Simulation summary

[SevenNet-l3i5 (machine-learned potential)] monoclinic Co4IrNi3 (space group C2/m, monoclinic): volume of the conventional unit cell = 179.8 Å³, number of atoms in the cell = 16, volume per atom = 11.24 Å³
[r²SCAN+D3(BJ)] cubic Cs2GaH6Na (space group Fm-3m, cubic): cell volume V (40 atoms) = 615.7 Å³
[PET-MAD-S 1.6 (machine-learned potential)] rhombohedral CuSr (space group R-3m, rhombohedral): volume of the conventional unit cell (hexagonal axes, 12 atoms) = 375.8 Å³
[r²SCAN+D3(BJ)] Sn2AsPCl2 (space group Pm): cell volume = 177.0 Å³, number of atoms in the cell = 6